First-principles data

HSE run on Ag2SbInTe4 (space group C2) finished: ⟨d⟩ from the In site to its 4 NNs = 2.816 Å
r²SCAN run on monoclinic ordered In0.5Al0.5N (space group #8) finished: ⟨d⟩ from the In site to its 4 NNs = 2.136 Å